Calculated properties

Q: What does HSE06 + SOC give for holes in Ge3Te2Se (P3m1, #156)?
A: The maximum power factor per unit relaxation time (PF/τ) for Seebeck magnitudes ≥ 100 μV/K at 300 K is 9.4 ×10¹⁰ W/(m K² s) and the maximum power factor per unit relaxation time (PF/τ) for Seebeck magnitudes ≥ 100 μV/K at 600 K is 34 ×10¹⁰ W/(m K² s).

Task: estimate the SevenNet-0 (machine-learned potential) result for La2Li2HfZrPt4 (C222).
Answer: E_f -0.8 eV/atom

Q: What does HISS give for the (11-20) surface of LiBeAs (P63mc) (9.6 Å film)?
A: The computed band-gap energy is 1.5 eV.

Q: What does strained cells' stresses (r²SCAN+rVV10) give for SrPb2SnTe4 (R-3m, #166) (temperature: 900, bands: hse06, carriers: holes, doping: 19)?
A: The longitudinal elastic stiffness given to AMSET is 78 GPa.

Task: estimate the rVV10 result for ordered In0.5Ga0.5S0.5Te0.5 (P-3m1, #164).
Answer: volume per atom 29 Å^3/atom

Q: What does r²SCAN+rVV10 with HSE06 band edges give for a Cu-site vacancy in La2CuGaSe5 (Cmc21, #36) (in the growth limit that most favours this defect)?
A: The formation energy with the Fermi level at midgap is 0.17 eV.

Task: estimate the r²SCAN+rVV10 result for C12H32O22Yb2 (P-1, #2).
Answer: elastic stiffness C45 4.9 GPa, elastic stiffness C46 1.1 GPa and elastic stiffness C56 3.1 GPa

Task: estimate the r2SCAN result for Zr4RhCu (P4/mmm, #123).
Answer: ⟨q_Bader⟩(Zr) 0.81 e, ⟨q_Bader⟩(Rh) -1.70 e and ⟨q_Bader⟩(Cu) -1.20 e